formula	space group	method	result
CsAg3S2	C2/m	r²SCAN	5p-projected electron count per Cs site in the occupied bands 6.0; centroid of the occupied Cs 5p PDOS (E_VBM = 0) -8.75 eV; 4d-projected electron count per Ag site in the occupied bands 9.8; centroid of the occupied Ag 4d PDOS (E_VBM = 0) -3.88 eV; 3p-projected electron count per S site in the occupied bands 5.0; centroid of the occupied S 3p PDOS (E_VBM = 0) -2.68 eV
CrRh₂	Cmcm	r²SCAN	3d-projected electron count per Cr site in the occupied bands 4.9; EF-referenced center of mass of the occupied Cr 3d partial DOS -2.11 eV; 4d-projected electron count per Rh site in the occupied bands 8.2; EF-referenced center of mass of the occupied Rh 4d partial DOS -3.04 eV
cesium nickel trichloride	P6₃/mmc	r²SCAN+U+rVV10	5p-projected electron count per Cs site in the occupied bands 6.0; centroid of the occupied Cs 5p PDOS (E_VBM = 0) -6.07 eV; 3d-projected electron count per Ni site in the occupied bands 8.3; centroid of the occupied Ni 3d PDOS (E_VBM = 0) -2.89 eV; 3p-projected electron count per Cl site in the occupied bands 5.6; centroid of the occupied Cl 3p PDOS (E_VBM = 0) -1.60 eV
LaBr₂F	P6₃/mmc	r²SCAN+rVV10	5d-projected electron count per La site in the occupied bands 1.2; centroid of the occupied La 5d PDOS (E_VBM = 0) -2.51 eV; 4f-projected electron count per La site in the occupied bands 0.2; centroid of the occupied La 4f PDOS (E_VBM = 0) -2.00 eV; 4p-projected electron count per Br site in the occupied bands 5.3; centroid of the occupied Br 4p PDOS (E_VBM = 0) -1.12 eV